Calculated properties

crystal & symmetry & theory & energy separation ΔE to the next valence band [eV] \\
\hline
Bi6TiV2O16 & C2 & r2SCAN meta-GGA & 0.07 \\
Cu$_{2}$CrSe$_{4}$ & P$\bar{4}$2m & r2SCAN+rVV10 & 0.07 \\
Li$_{2}$SrI$_{4}$ & C2/m & r2SCAN+rVV10 & 0.20 \\
Ag$_{6}$ClF$_{7}$ & R3 & r2SCAN meta-GGA & 0.00 \\